Calculations on monoclinic Sr₂(CN₂)Cl₂ (C2/m) with Boltzmann equation in r²SCAN yield a wave-like tunneling fraction of the lattice thermal conductivity at 300 K from the Boltzmann transport equation with r2SCAN of 3.33 %, a κL anisotropy (max/min) at 300 K from the r²SCAN phonon BTE of 1.41, a lattice contribution to the thermal conductivity along the least conducting axis at 300 K, calculated by solving the BTE with the r²SCAN functional of 3.39 W m-1 K-1, a ⟨Γ/ω⟩ (phonon BTE, r2SCAN, 300 K) of 1.90 % and a mean phonon thermal conductivity at 300 K calculated with the r2SCAN functional of 4.19 W m-1 K-1.
With rVV10, we obtain for trigonal SnPt₂SSe₅ (P3m1) (remark: without LO-TO splitting) a highest-frequency Γ mode without LO–TO splitting of 283 cm-1.
With r²SCAN+rVV10, we obtain for hexagonal ordered Rb₀.₅K₀.₅S (P6̄2m) an energy above the convex hull of 0.0 meV/atom, a cohesive energy of 3.09 eV atom⁻¹ and a volumetric mass density of 2.46 g/cm³.
With r²SCAN, we obtain for ScZr2 (Cmcm) a Tc assuming an effective Coulomb repulsion μ* of 0.10 of 1.0 K and a Tc assuming an effective Coulomb repulsion μ* of 0.16 of 0.18 K.